Computed values

HfTi3Si4 (space group Pmmm)
functional: r²SCAN
unit-cell volume: 121.5 Å³
number of formula units Z: 1

L12 TiPd$_3$ (space group #221)
functional: r²SCAN
unit cell volume (4 atoms): 59.00 Å³

TiSiO$_4$ (space group #82)
functional: LDA+U
volume of the conventional unit cell (12 atoms): 247.0 Å³

Hg$_3$O$_2$(NO$_3$)$_2$ (space group #166)
functional: r2SCAN+rVV10
unit-cell volume (hexagonal axes, Z = 3): 516.8 Å³

Ba2CrSbO6 (space group P63/mmc)
functional: r²SCAN
volume of the unit cell: 540.0 Å³
number of formula units Z: 4
volume per atom: 13.50 Å³

CsBaP (space group #129)
functional: MACE-MPA-0 (machine-learned potential)
conventional cell volume (6 atoms): 254.0 Å³

YTaBr$_8$ (space group #82)
functional: r2SCAN+rVV10
unit cell volume: 546.6 Å³
number of atoms in the cell: 20
volume per atom: 27.33 Å³

Ca$_2$LaNbO$_6$ (space group #12)
functional: r²SCAN
volume of the conventional unit cell: 285.7 Å³
number of formula units Z: 2
volume per atom: 14.29 Å³

WTi$_2$C$_2$Si (space group #194)
functional: GGA-PBEsol
conventional cell volume (Z = 2): 141.2 Å³

Ba$_2$ZnWO$_6$ (space group #225)
functional: MACE-MPA-0 (machine-learned potential)
cell volume V (Z = 4): 563.2 Å³

La2CoCuSb4 (space group P-4m2)
functional: MACE-MPA-0 (machine-learned potential)
conventional cell volume (8 atoms): 199.7 Å³
volume per atom: 24.97 Å³

NbSi3C2Ge2 (space group Cm)
functional: GGA-PBE
volume of the conventional unit cell: 235.7 Å³
number of atoms in the cell: 16
volume per atom: 14.73 Å³

orthorhombic PtSi
functional: MACE-MPA-0 (machine-learned potential)
unit cell volume: 121.4 Å³
number of formula units Z: 4

InGa$_2$Al$_3$SbP$_5$ (space group #146)
functional: r²SCAN
unit cell volume (hexagonal axes): 811.1 Å³
number of atoms in the cell: 36

MoCl3 (space group P63/mcm)
functional: r2SCAN+rVV10
unit cell volume: 196.0 Å³
number of formula units Z: 2

Ti$_7$Al$_6$ (space group #139)
functional: r²SCAN
unit-cell volume (Z = 2): 421.7 Å³

RbCdInF$_6$ (space group #149)
functional: r2SCAN+D3(BJ)-ATM
unit-cell volume (Z = 1): 170.3 Å³
volume per atom: 18.92 Å³

Y$_2$S$_2$Te (space group #71)
functional: r²SCAN
volume of the conventional unit cell: 303.0 Å³
number of formula units Z: 2

Ag$_2$InGaSSe$_3$ (space group #1)
functional: PET-OMAD-S (machine-learned potential)
conventional cell volume: 198.7 Å³
number of formula units Z: 1

ZnIn2S4 (space group C2/c)
functional: GGA-PBE
volume of the conventional unit cell (28 atoms): 744.5 Å³

SrIr$_2$As$_2$ (space group #139)
functional: HSE
cell volume V (10 atoms): 199.4 Å³

Sr$_2$MgWO$_6$ (space group #14)
functional: r²SCAN
conventional cell volume: 247.4 Å³
number of formula units Z: 2

ScTaP (space group #62)
functional: r²SCAN
unit cell volume: 203.2 Å³
number of atoms in the cell: 12
volume per atom: 16.93 Å³

MoAl (space group #123)
functional: SCAN
conventional cell volume (2 atoms): 30.12 Å³

TaAl$_2$ (space group #191)
functional: PET-OMAD-S (machine-learned potential)
unit-cell volume (Z = 1): 47.82 Å³

chalcopyrite CuGaTe2 (space group I-42d)
functional: HSE06+D3
cell volume V: 419.7 Å³
number of formula units Z: 4
volume per atom: 26.23 Å³

Sr$_2$Ni$_4$ZnSb$_3$ (space group #115)
functional: r²SCAN
cell volume: 196.9 Å³
number of atoms in the cell: 10
volume per atom: 19.69 Å³

VWS2Se2 (space group P3m1)
functional: rev-vdW-DF2
cell volume (6 atoms): 111.3 Å³
volume per atom: 18.55 Å³

B$_3$V$_3$N$_8$ (space group #6)
functional: GGA-PBE
unit cell volume: 137.7 Å³
number of atoms in the cell: 14

LaTb$_4$S$_6$ (space group #63)
functional: r²SCAN
cell volume V (Z = 4): 1010 Å³
volume per atom: 22.96 Å³

InGaAl4P2As4 (space group C2/m)
functional: GGA-PBEsol
volume of the conventional unit cell: 436.6 Å³
number of atoms in the cell: 24

ScHf$_2$NbO$_8$ (space group #82)
functional: MACE-MPA-0 (machine-learned potential)
volume of the unit cell: 269.6 Å³
number of atoms in the cell: 24